DFT results

When BaGa2O4 (P63) is calculated with DFT-r2SCAN, the closest Ga–O contact distance is 1.82 angstrom and the closest Ba–O contact distance is 2.62 angstrom.
When AsCaCdH (P6_3mc) is calculated with DFT-PBEsol, the lowest zone-center optical phonon frequency (negative if imaginary) is 59.34 cm⁻¹.
We ran DFT (LDA) on CdHg2MgTe4 (I-4) and found that its lowest zone-center optical phonon frequency (negative if imaginary) is 21.08 cm⁻¹.
When Rb2PuSe3 (C2/m) is calculated with r²SCAN+rVV10 (remark: the magnetic order is undecided), the largest atomic magnetic moment is 4.25 Bohr magnetons and the μ_0M is 0.24 T.